| formula | space group | system | functional | remark | result |
|---|---|---|---|---|---|
| CaCu3Pt4O12 | Im-3 | - | r²SCAN | - | magnitude of m_s(Cu) with SOC 0.61 Bohr magnetons |
| ordered Pd3Ga0.5Al0.5 | P4/mmm, #123 | - | r²SCAN | - | plasma frequency ω_p 4.77 eV; root-mean-square Fermi velocity 4.08 ×10⁵ m/s; ρ_0λ product 10.2 ×10⁻¹⁶ Ω m²; lowest Drude plasma frequency 4.44 eV; largest principal plasma frequency 4.93 eV; product of bulk resistivity and mean free path (ρ_0λ) along the optimal axis 9.84 ×10⁻¹⁶ Ω m² |
| SrAuCrTe3 | P21/m, #11 | - | r2SCAN+rVV10 | without LO-TO splitting | highest Γ-point phonon frequency 216 cm⁻¹ |
| TlBiIn2I6 | R3 | - | r2SCAN+rVV10 | - | E_hull 82 meV/atom; atomization energy per atom 2.38 eV atom⁻¹; calculated density 5.16 g/cm3; spin-orbit-corrected formation energy per atom -0.439 eV atom⁻¹ |
| ZrNiGa2 | Cmcm, #63 | - | r²SCAN | - | real part of the dielectric function at 633 nm 3.2; optical dielectric constant (imaginary part, 633 nm) 19 |
| Ag3Cu2Al2 | R3m, #160 | (11-20)-oriented surface, thickness t = 7.0 Å | LDA | doubtful: it includes the strain energy of another functional's geometry | surface energy σ 1.28 J m-2 |
| rutile SnO2 | P42/mnm | Ti on Sn's site, in the growth that favours it most | r2SCAN with HSE06 band edges | - | ΔH_f (E_F = E_VBM + E_g/2) 0.36 eV |
| Sr4CaAu2O8 | I4/mmm, #139 | - | r²SCAN | - | number of electrons in occupied 5d states per Au atom 8.8; centroid of the occupied Au 5d PDOS (E_VBM = 0) -4.40 eV; number of electrons in occupied 2p states per O atom 5.2; centroid of the occupied O 2p PDOS (E_VBM = 0) -2.07 eV |
| ordered Ga0.8Al0.2As | R3m, #160 | - | r²SCAN | - | average electron effective mass 0.07 m_0 |
| GaSe | C2/m, #12 | - | r2SCAN+rVV10 | - | √⟨u²⟩ per Cartesian component for Ga at 0 K 0.045 Å; √⟨u²⟩ per Cartesian component for Se at 0 K 0.044 Å |
| Sc2Ir5InB2 | P4/mbm | - | r²SCAN | - | number of electrons in occupied 5p states per In atom 2.4; occupied In 5p band center relative to the Fermi level -4.10 eV; number of electrons in occupied 2p states per B atom 2.6; occupied B 2p band center relative to the Fermi level -5.22 eV |
| MgY4In3 | I4/mmm, #139 | (100)-oriented surface, thickness t = 13.1 Å | HSE06 | doubtful: it includes the strain energy of another functional's geometry | surface energy σ 1.00 J m-2 |
| B1 ScAs | - | - | PBEsol | doubtful: the k-mesh, or the interpolation on it, may be too coarse | linear CTE α_avg (300 K) 10.40 ppm/°C; Grüneisen γ(300 K) 1.489 |
| LuAu2ScSe4 | P21/c | - | r2SCANh | - | V/N 24.6 Å^3/atom |
| C6H4Cu2N4S2 | P21/c, #14 | - | r2SCAN+rVV10 | - | elastic stiffness C11 58.9 GPa; elastic stiffness C12 11.9 GPa; elastic stiffness C13 17.0 GPa; elastic stiffness C22 20.8 GPa; elastic stiffness C23 17.6 GPa; elastic stiffness C33 24.8 GPa |
| YZr2N3 | I4/mmm, #139 | - | r2SCAN with the coupling to phonons | - | electronic heat capacity coefficient calculated with r2SCAN, after any correction for spin-orbit interaction 6.01 mJ/(mol K²) |
| RbMnBi | P4/nmm | - | r2SCAN+rVV10 | - | DOS effective mass m_d* of the conduction band 0.14 m_0; conduction-band effective DOS at room temperature 1.3e+18 cm^-3; separation between the lowest conduction band and the next one of the same spin 0.35 eV; hole eff. mass 0.70 m_0; hole density-of-states effective mass 2.4 m_0; effective density of states for holes at room temperature 9.3e+19 cm^-3 |
| Pb6(BAs4O16)(AsO4) | P-4 | - | r²SCAN | - | B-site V_zz 0.00 ×10²¹ V/m² |
| CaIrCuSi2 | I-4m2, #119 | - | r²SCAN | - | hyperbolic window width 0.00 eV; mean interband ε″ (800–2500 nm) 37 |
| film of Bi2In4S9(001) [P21/m] on GaSb(110) [F-43m] | - | - | r2SCAN+rVV10 with HSE06 band edges | - | valence-band edge of the film above that of the substrate -1.96 eV |
| Fe(H2PO4)3 | R-3c | - | r2SCAN+U | - | effective hole mass parallel to the ab plane 2.7 m_0; c-axis hole mass m_h,c 2.7 m_0 |
| FeCo2NiN | P4/mmm | - | r²SCAN | - | elastic stiffness C11 435 GPa; elastic stiffness C12 111 GPa; elastic stiffness C13 112 GPa; elastic stiffness C33 396 GPa; elastic stiffness C44 78.5 GPa; elastic stiffness C66 88.1 GPa |
| ordered In0.5Ga0.25Al0.25Sb | I-4, #82 | - | PBEsol | - | frequency of the lowest Γ-point optical mode (negative values denote imaginary frequencies) 43.15 cm⁻¹; average κ_L at room temperature 11.51 W/m·K; 300 K lattice thermal conductivity (LTC) transverse to the c axis 11.89 W/m·K; κ_L,c(300 K) 10.73 W/m·K; isotropic average of the lattice thermal conductivity tensor at room temperature in the absence of isotopic disorder 11.56 W/m·K |
| AgGa3Al | P63mc, #186 | neutral antisite Ga on the Ag sublattice, 40-atom cell, chemical potentials of the pure elements | HSE06 | doubtful: it includes the strain energy of another functional's geometry | formation energy E_f 0.37 eV |